Computed values

Calculations on amorphous 74.2ZrO2·19.5Y2O3·6.3Ta2O5 with r²SCAN+rVV10 (remark: a learned potential made the glass) yield a lattice vibrational entropy at room temperature of 2.35 k_B per atom and a phonon zero-point energy of 66.2 meV/atom.
Calculations on Ca2Fe2O7 (Fd-3m) with r²SCAN+U yield a ΔE_hull of 145 meV/atom, a density of states at the Fermi energy of 0.13 per eV per atom, a γ_bare of 3.4 mJ/(mol K²) and a mass per unit volume of 4.13 g/cm3.
With r²SCAN+rVV10, we obtain for MgZnSe2 (Pnma) a heat capacity Cv at 50 K of 34.0 J/(mol K), a heat capacity Cv at 100 K of 63.2 J/(mol K), a heat capacity Cv at 200 K of 86.4 J/(mol K), a heat capacity Cv at 298 K of 93.2 J/(mol K), a heat capacity Cv at 600 K of 98.0 J/(mol K) and a heat capacity Cv at 1000 K of 99.2 J/(mol K).
Calculations on Ce3In5 (Cmcm) with r²SCAN yield a ΔE_hull of 0.0 meV/atom, a cohesive energy per atom of 3.59 eV/atom, a density of states at the Fermi energy of 0.80 per eV per atom, a γ_bare of 15.04 mJ/(mol K²) and a mass per unit volume of 7.27 g/cm3.
With r²SCAN, we obtain for Zr2TiZn (P4/mmm) a ΔE_hull of 52 meV/atom, a cohesive energy per atom of 4.49 eV/atom, a density of states at the Fermi energy of 0.72 per eV per atom, a γ_bare of 6.80 mJ/(mol K²) and a mass per unit volume of 6.41 g/cm3.
With r²SCAN, we obtain for CaAgAuIn (F-43m) a ΔE_hull of 87 meV/atom, a cohesive energy per atom of 3.18 eV/atom, a density of states at the Fermi energy of 0.38 per eV per atom, a γ_bare of 3.56 mJ/(mol K²), a mass per unit volume of 8.97 g/cm3 and a formation energy E_f calculated with spin–orbit coupling (SOC) of -0.488 eV/atom.
With r²SCAN+U, we obtain for La2NiRhO6 (C2/m) a ΔE_hull of 10 meV/atom, a density of states at the Fermi energy of 0.08 per eV per atom, a γ_bare of 1.9 mJ/(mol K²) and a mass per unit volume of 7.27 g/cm3.
With r²SCAN, we obtain for YAuGa6 (P4/mmm) a ΔE_hull of 48 meV/atom, a cohesive energy per atom of 3.41 eV/atom, a density of states at the Fermi energy of 0.19 per eV per atom, a γ_bare of 3.52 mJ/(mol K²), a mass per unit volume of 7.65 g/cm3 and a formation energy E_f calculated with spin–orbit coupling (SOC) of -0.347 eV/atom.
With r²SCAN, we obtain for YMnFeP2 (I-4m2) a ΔE_hull of 176 meV/atom, a cohesive energy per atom of 4.65 eV/atom, a density of states at the Fermi energy of 0.31 per eV per atom, a γ_bare of 3.70 mJ/(mol K²) and a mass per unit volume of 5.85 g/cm3.
With r²SCAN, we obtain for FeCo6Ga5 (Cmmm) a heat capacity Cv at 50 K of 47 J/(mol K), a heat capacity Cv at 100 K of 160 J/(mol K), a heat capacity Cv at 200 K of 251 J/(mol K), a heat capacity Cv at 298 K of 276 J/(mol K), a heat capacity Cv at 600 K of 293 J/(mol K) and a heat capacity Cv at 1000 K of 298 J/(mol K).
With PBEsol+DMFT, we obtain for AlNiP (P-6m2) (cell parameters taken from MgNiP) an electronic heat capacity coefficient of 3.288 mJ/(mol K²).
Calculations on Pd5TlAs (P4/mmm) with r²SCAN yield a vibrational contribution to the entropy at 50 K of 35.0 J/(mol K), a vibrational contribution to the entropy at 100 K of 105.0 J/(mol K), a vibrational contribution to the entropy at 200 K of 207.2 J/(mol K), a vibrational contribution to the entropy at 298 K of 273.0 J/(mol K), a vibrational contribution to the entropy at 600 K of 392.7 J/(mol K) and a vibrational contribution to the entropy at 1000 K of 481.6 J/(mol K).
With r²SCAN, we obtain for Sc4NiRu2In (R-3m) a ΔE_hull of 82 meV/atom, a cohesive energy per atom of 5.01 eV/atom, a density of states at the Fermi energy of 0.39 per eV per atom, a γ_bare of 7.44 mJ/(mol K²) and a mass per unit volume of 6.60 g/cm3.
Calculations on Ba4Cu3ScO9 (Pm-3n) with r²SCAN yield a heat capacity Cv at 50 K of 68 J/(mol K), a heat capacity Cv at 100 K of 180 J/(mol K), a heat capacity Cv at 200 K of 309 J/(mol K), a heat capacity Cv at 298 K of 360 J/(mol K), a heat capacity Cv at 600 K of 406 J/(mol K) and a heat capacity Cv at 1000 K of 416 J/(mol K).
Calculations on NiPdGe2 (Pmc2_1) with r²SCAN yield a ΔE_hull of 12 meV/atom, a cohesive energy per atom of 4.46 eV/atom, a density of states at the Fermi energy of 0.27 per eV per atom, a γ_bare of 2.60 mJ/(mol K²) and a mass per unit volume of 8.76 g/cm3.
With r²SCAN, we obtain for double perovskite Sr2HoSbO6 a heat capacity Cv at 50 K of 41 J/(mol K), a heat capacity Cv at 100 K of 100 J/(mol K), a heat capacity Cv at 200 K of 168 J/(mol K), a heat capacity Cv at 298 K of 202 J/(mol K), a heat capacity Cv at 600 K of 235 J/(mol K) and a heat capacity Cv at 1000 K of 244 J/(mol K).
Calculations on YScMg4 (Immm) with r²SCAN yield a ΔE_hull of 45 meV/atom, a cohesive energy per atom of 2.53 eV/atom, a density of states at the Fermi energy of 0.78 per eV per atom, a γ_bare of 11.04 mJ/(mol K²) and a mass per unit volume of 2.57 g/cm3.
With r²SCAN, we obtain for MoIr3 (P63/mmc) a vibrational contribution to the entropy at 50 K of 8.4 J/(mol K), a vibrational contribution to the entropy at 100 K of 38.4 J/(mol K), a vibrational contribution to the entropy at 200 K of 92.4 J/(mol K), a vibrational contribution to the entropy at 298 K of 128.8 J/(mol K), a vibrational contribution to the entropy at 600 K of 196.8 J/(mol K) and a vibrational contribution to the entropy at 1000 K of 247.2 J/(mol K).
Calculations on Ho2SbO2 (I4/mmm) with r²SCAN (remark: 4f levels left out) yield a ΔE_hull of 0.0 meV/atom, a density of states at the Fermi energy of 0.12 per eV per atom, a γ_bare of 1.45 mJ/(mol K²), a mass per unit volume of 8.38 g/cm3 and a formation energy E_f calculated with spin–orbit coupling (SOC) of -3.023 eV/atom.
Calculations on SnAs2Te4 (Cmcm) with r²SCAN+rVV10 yield a ΔE_hull of 64 meV/atom, a cohesive energy per atom of 2.83 eV/atom, a density of states at the Fermi energy of 0.02 per eV per atom, a γ_bare of 0.42 mJ/(mol K²), a mass per unit volume of 6.33 g/cm3 and a formation energy E_f calculated with spin–orbit coupling (SOC) of -0.020 eV/atom.
With r²SCAN, we obtain for BaUO2(PO4)F (P2_1/c) a heat capacity Cv at 50 K of 47 J/(mol K), a heat capacity Cv at 100 K of 98 J/(mol K), a heat capacity Cv at 200 K of 153 J/(mol K), a heat capacity Cv at 298 K of 183 J/(mol K), a heat capacity Cv at 600 K of 224 J/(mol K) and a heat capacity Cv at 1000 K of 239 J/(mol K).
With a learned potential, harmonic, on a structure that the potential relaxed and DFT didn't, we obtain for LiCaPbInSe4 (Imma) a first phononic band gap edge ratio from a machine-learned interatomic potential (upper/lower, 1 when there is no gap) of 1.05, a ZPE (MLIP) of 23.7 meV/atom and a vibrational contribution to the entropy at T = 298 K (ML potential) of 325.6 J/(mol K).
With r²SCAN, we obtain for La3Hg2 (I4/mmm) a ΔE_hull of 18 meV/atom, a cohesive energy per atom of 3.02 eV/atom, a density of states at the Fermi energy of 0.88 per eV per atom, a γ_bare of 10.35 mJ/(mol K²), a mass per unit volume of 8.64 g/cm3 and a formation energy E_f calculated with spin–orbit coupling (SOC) of -0.523 eV/atom.
With r²SCAN, we obtain for Sr2ScAlO6 (Fm-3m) a lowest zone-centre optic mode frequency (negative when imaginary) of 113.5 1/cm, an isotropically averaged linear thermal expansion coefficient (TEC) at room temperature of 9.174 ppm/K, a mode-averaged Grüneisen parameter at room temperature of 1.483, a heat capacity Cp at room temperature of 210.0 J/(mol K) and a 298.15 K entropy of 222.7 J/(mol K).